DFT results

Formula & Symmetry & Theory & Result \\
\hline
ThB$_2$O$_5$ & P2$_1$/m, monoclinic & r²SCAN & total magnetic moment 0.00 μB/formula unit \\
Cr$_3$MnB$_8$ & Pm, monoclinic & r²SCAN & magnetic moment per formula unit 0.00 μB \\